DFT results

1. I12NiTb7 [R-3, no. 148]: r²SCAN cell volume (hexagonal axes) 2234 Å³, number of formula units Z 3
2. alpha-titanium: GFN1-xTB (tight binding) unit cell volume 36.45 Å³, number of atoms in the cell 2
3. Cu3O18Se6Tl2 [P-1, no. 2]: r2SCAN+U volume of the unit cell 419.0 Å³, number of atoms in the cell 29
4. SrAl2TiO6 [R32]: PBE unit cell volume (hexagonal axes, 30 atoms) 312.2 Å³, volume per atom 10.41 Å³
5. InSbSe2 [R3m]: r2SCAN+rVV10 unit cell volume (hexagonal axes) 336.1 Å³, number of formula units Z 3
6. B2NP [Pmc2_1, no. 26]: r²SCAN volume of the unit cell (Z = 2) 69.43 Å³
7. MoSSe [P-6m2]: PBE+D3(BJ) volume of the unit cell 110.8 Å³, number of formula units Z 2, volume per atom 18.46 Å³
8. Ge2Pd5 [C2/c, no. 15]: r²SCAN cell volume 430.6 Å³, number of formula units Z 4